Computed values

r2SCAN run on amorphous SiO2/largely crystalline HfO2 with an oxide layer whose cations are 50% Ba and 50% Ga (remark: a learned potential made the glass) finished: threshold shift = -0.695 V, added thickness = 2.565 Å, energy per cation from its crystalline oxide = -0.844 eV
RPBE run on δ-YH2 (space group Fm-3m) finished: lattice constant a = 5.246 Å [experiment: a = 5.2 Å (fluorite)]
r2SCAN run on AgPdGaO4 (space group Imma) finished: distance to the next valence band = 0.06 eV
r2SCAN run on orthorhombic VFeIrPt (space group Pmmm) (remark: metallic, and in good metals electrons carry most of the heat) finished: bulk over shear modulus = 1.74, longitudinal sound speed = 5.31 km/s, transverse sound speed = 3.03 km/s, mean sound speed = 3.37 km/s, Debye temperature = 418 K, minimum lattice thermal conductivity = 1.1 W/(m K)
r2SCAN run on MgTaCoIr (space group F-43m) finished: sizes of spin moments (with spin-orbit coupling, Co) = 1.51 μB
r2SCAN + spin-orbit coupling run on monoclinic BiInSeS2 (space group P21/m) (remark: The undoped crystal's own electrons and holes change the coefficient by 10 μV/K or more up to 10¹⁸ per cm³ at 900 K, and the second set's often at heavier doping and lower temperature too. Those values hang on the gap, and on giving electrons and holes the same relaxation time. r2SCAN usually makes a gap too narrow. HSE06 gives these bands a gap of 1.35 eV) finished: undoped Seebeck coefficient (best conducting, 600 K) = -600 μV/K, undoped Seebeck coefficient (best conducting, 900 K) = -368 μV/K, undoped Seebeck coefficient (second, 600 K) = 41 μV/K, undoped Seebeck coefficient (second, 900 K) = 83 μV/K, undoped Seebeck coefficient (third, 600 K) = -70 μV/K, undoped Seebeck coefficient (third, 900 K) = 105 μV/K
r2SCAN+rVV10 run on monoclinic La6GeAs3S2 (space group C2/m) finished: bulk modulus = 72 GPa
PBEsol+DMFT run on hexagonal VGe2 (space group P6222) finished: largest lasting moment of a d shell in the paramagnet = 0.312 μB, largest instantaneous moment of a d shell = 1.910 μB, mass enhancement of the quasiparticles = 1.300
r2SCAN run on La2Pd3PtSn4 (space group P-4m2) finished: plasma frequency = 4.65 eV, rms Fermi velocity = 5.87 ×10⁵ m/s, resistivity times mean free path = 14.0 ×10⁻¹⁶ Ω m², lowest plasma frequency = 3.79 eV, highest plasma frequency = 5.02 eV, resistivity times mean free path along best axis = 12.1 ×10⁻¹⁶ Ω m²
r2SCAN run on tetragonal YAgSnSb (space group P4/nmm), (113)-oriented surface finished: surface energy = 0.85 J/m2
SCAN+rVV10 run on Ta6CN2 (space group P-3m1), neutral Ta vacancy (site 2 of 3), 36-atom cell, from the pure elements (remark: doubtful: it includes the strain energy of another functional's geometry) finished: formation energy = 2.75 eV
r2SCAN run on orthorhombic Ba2SrIn3 (space group Cmmm) finished: interband ε2 (3 eV) = 4.4, interband ε2 (5 eV) = 3.7
r2SCAN+rVV10 run on MoN (10-10)/Al (100) finished: work of separation = 3.32 J/m², shortest distance across = 1.97 Å
r2SCAN run on orthorhombic YCu5Zn7 (space group Imm2) finished: electrons per atom (filled shells, Y 4d) = 2.8, band centre from the Fermi level (filled shells, Y 4d) = -2.34 eV, electrons per atom (filled shells, Cu 3d) = 9.8, band centre from the Fermi level (filled shells, Cu 3d) = -3.30 eV, electrons per atom (filled shells, Zn 3d) = 10, band centre from the Fermi level (filled shells, Zn 3d) = -7.56 eV
r2SCAN+rVV10 shifted to the HSE06 gap run on triclinic OsHCl6 (space group P-1) finished: refractive index at 589 nm (at 30° from a) = 2.47, refractive index at 589 nm (at 36° from b) = 2.79, refractive index at 589 nm (at 66° from b) = 3.31
r2SCAN+rVV10 run on orthorhombic CuNbSe2 (space group Pnnm) finished: calculated band gap = 0.00 eV
r2SCAN run on monoclinic Na3LiPt2O6 (space group C2/m) finished: electron density of states mass = 2.4 m_e, effective density of conduction states at 300 K = 9.1e+19 per cm³, distance to the next conduction band = 0.39 eV, hole mass = 2.3 m_e, hole density of states mass = 4.7 m_e, effective density of valence states at 300 K = 2.6e+20 per cm³
r2SCAN run on hexagonal Mg3RhAu2In3 (space group P-62m) finished: resistivity rise at 300 K = 0.35 % per K, resistivity at 77 K = 2.9 μΩ cm, resistivity of 8nm wire along best of three axes at 300 K = 27 μΩ cm, current weighted mean free path at 300 K = 14 nm, Drude lifetime at 300 K = 13 fs, electronic thermal conductivity by Wiedemann Franz at 300 K = 51 W/(m K)
r2SCAN run on rhombohedral ScIn3S6 (space group R3) finished: electronic permittivity by r2SCAN = 7.75
r2SCAN+U run on FeOF (space group P42/m) finished: hole mass (in the ab plane) = 3.8 m_e, hole mass (along c) = 3.0 m_e
r2SCAN run on Cm6HfO12 (space group R-3), at 600 K finished: frequency below which heat is carried in 100 nm grains (50%) = 49 cm-1, frequency below which heat is carried in 100 nm grains (90%) = 122 cm-1
r2SCAN+rVV10 run on trigonal TaW2S2Se4 (space group P3m1) finished: density of states within about 0.2 eV of the Fermi level = 0.437 states/eV per atom
r2SCAN with HSE06 band edges run on tetragonal β-Bi2O3, Zr substituting for Bi, in the growth that favours it most finished: formation energy with Fermi level in mid gap = 0.38 eV
a learned potential run on glassy La0.58Si0.42O1.71 finished: density = 4.920 g/cm³, number density = 67.038 atoms/nm³, mean coordination of the cations = 5.977
RS-DDH run on triclinic C23H12F3NO6S4 (space group P-1), at 2 GPa finished: calculated band gap = 2.21 eV
r2SCAN run on YGe3 (space group Cmcm), (130) surface finished: work function = 4.01 eV
r2SCAN run on orthorhombic ordered Sr0.5Ca2.5Mg (space group Immm) finished: resistivity times mean free path along worst axis = 21.9 ×10⁻¹⁶ Ω m², spin polarisation of current = 2 %
r2SCAN+SOC run on hexagonal NaFeH3 (space group P63/mmc), spins up-up-down-down (remark: doubtful) finished: energy relative to the parallel start = 257.3 meV per Fe atom
r2SCAN run on triclinic Bi6MgNb3O18 (space group P1), (100)-oriented surface, O termination above Bi, from the bulk band edges finished: surface electron affinity = 5.99 eV
MACE-MPA-0 (machine-learned potential) run on monoclinic CrRu2 (space group C2/m) finished: formation energy = 0.04 eV/atom
SevenNet-l3i5 (machine-learned potential) run on cubic FeGa12 (space group Im-3) finished: lowest optical phonon at the zone centre (negative if imaginary) = -109.8 cm⁻¹
HSE06 + spin-orbit coupling run on monoclinic BaTaF7 (space group P21/m), holes (remark: The holes are so heavy that they may hop rather than move in bands, which the calculation assumes) finished: Seebeck coefficient at 300 K (doping 1e+18 per cm³) = 774 μV/K, Seebeck coefficient at 300 K (doping 1e+19 per cm³) = 576 μV/K, Seebeck coefficient at 300 K (doping 1e+20 per cm³) = 380 μV/K, Seebeck coefficient at 300 K (doping 1e+21 per cm³) = 195 μV/K